According to r2SCAN with HSE06's shift, amorphous Bi14.4Zr8.9Ba3.7Te10O63 (remark: a learned potential made the glass) has a computed optical gap E_opt from Tauc extrapolation of 3.625 eV and a refractive index n at λ = 633 nm of 2.121.
According to r2SCAN with HSE06's shift, amorphous germanium-sulfur (41 at.% Ge and 59 at.% S) (remark: a learned potential made the glass; this method failed a lab check: Tauc gap, between like materials) has a computed optical gap E_opt from Tauc extrapolation of 1.755 eV.